## orthorhombic Co4Ir2TaTi (Pmm2)
BEEF-vdW results
remark: doubtful
unit cell volume (8 atoms): 104.4 Å³